Simulation summary

r2SCAN+rVV10 run on TaB2(0001) (P6/mmm) grown on Hf5Si3(0001) (P6_3/mcm) finished: ideal work of separation = 4.83 J m⁻², shortest distance across the interface = 2.65 angstrom, contact potential difference = 0.736 eV
r2SCAN+rVV10 run on Rb4Cd3SnBr12 (Im-3m, No. 229) finished: energy above hull (E_hull) = 51 meV/atom, energy of cohesion = 2.81 eV per atom, volumetric mass density = 4.31 g/cm3, E_form (SOC) = -1.376 eV per atom